Simulation summary

1. Ta49As6Se17 (Pmm2): r2SCAN+rVV10 mean specific surface energy of the Wulff polyhedron 0.79 J/m², Wulff area fraction of the main facet family 72 %, Wulff shape flatness 4.92, elongation of the equilibrium morphology 1.01, sphericity of the Wulff shape 0.60, 5 nm particle formation energy -0.291 eV per atom
2. ScTa12As8S8 (R3m): DFT-r2SCAN mean specific surface energy of the Wulff polyhedron 1.19 J/m², Wulff area fraction of the main facet family 45 %, Wulff shape flatness 2.18, elongation of the equilibrium morphology 1, sphericity of the Wulff shape 0.85, 5 nm particle formation energy -0.815 eV per atom
3. TiAs2 (Pnnm): DFT-r2SCAN mean specific surface energy of the Wulff polyhedron 0.93 J/m², Wulff area fraction of the main facet family 28 %, Wulff shape flatness 1.11, elongation of the equilibrium morphology 1.01, sphericity of the Wulff shape 0.95, 5 nm particle formation energy -0.569 eV per atom